- I-42d ZnGeAs2(100) on F-43m BeTe(100), fit 2: r²SCAN+rVV10 minimum film–substrate interatomic distance 2.24 Å
- FeCo (110) on SiB3 (110): r²SCAN+rVV10 shortest distance across the interface 2.00 Å, interfacial dipole energy 0.79 eV
- VN (100) on TaO2 (100): r²SCAN+rVV10 shortest distance across the interface 1.93 Å, ΔΦ (VN relative to TaO2) -0.54 eV
- Sr (0001) on BaWO4 (101): r²SCAN+rVV10 shortest distance across the interface 2.39 Å, interfacial dipole energy 1.65 eV
- Fe2B (001) on triclinic HfZrO4 (001) [baddeleyite (001)]: r²SCAN+rVV10 shortest distance across the interface 1.99 Å, interfacial dipole energy 0.496 eV
- TaS3 (10-2) on RbCl (100): r²SCAN+rVV10 shortest distance across the interface 3.33 Å, interfacial dipole energy 0.343 eV
- I41md NbAs(001) on Cmc21 MoP2(010): r²SCAN+rVV10 shortest distance across the interface 2.41 Å
- SiO2 (001) [P41212] on AlN (10-10): r²SCAN+rVV10 shortest distance across the interface 1.78 Å
- Nb4O5 (100) on orthorhombic BaTiO3 (010): r²SCAN+rVV10 shortest distance across the interface 1.91 Å, interfacial dipole energy -0.01 eV
- La2Si2O7 (001) on PrAlO3 (10-11): r²SCAN+rVV10 shortest distance across the interface 1.87 Å
- HfC (100) on Bi2O2Te (103): r²SCAN+rVV10 shortest distance across the interface 2.15 Å
- Zr3AlN (001) on Si3Ge (210) [diamond structure (310)]: r²SCAN+rVV10 shortest distance across the interface 1.82 Å, interfacial dipole energy -1.35 eV
- PdGe (101) on BP (110): r²SCAN+rVV10 shortest distance across the interface 2.08 Å, interfacial dipole energy -0.701 eV
- I41md NbAs(001) on Pm-3m LuMg(100): r²SCAN+rVV10 shortest distance across the interface 2.71 Å
- ScAl3 (110) on AlInAs2 (112) [zincblende (110)]: r²SCAN+rVV10 shortest distance across the interface 2.64 Å, interfacial dipole energy -1.07 eV
- TiAl3 (101) on InSb (110): r²SCAN+rVV10 shortest distance across the interface 2.66 Å, interfacial dipole energy 0.24 eV